We ran r2SCAN + SOC on LiNiPaSe3 (P21/m) and found that its spin splitting ΔE_VB is 0.00 meV, its coefficient α of the SOC-induced valence-band spin splitting is 0.00 eV Å, its conduction-band spin splitting is 0.00 meV and its CB spin-splitting coefficient α is 0.00 eV Å.
We ran r²SCAN on the GaN/amorphous La0.7Mg0.3O1.35 interface (remark: a learned potential made the glass) and found that its insulator density is 5.344 g/cm³ and its high-frequency dielectric constant of the insulator is 3.833.